Simulation summary

LaSc₂NO₂ (space group No. 164) | GGA-PBEsol | unit-cell volume 75.29 Å³ | number of atoms in the cell 6
BaBi₂ (space group No. 12) | r²SCAN | unit-cell volume (12 atoms) 481.5 Å³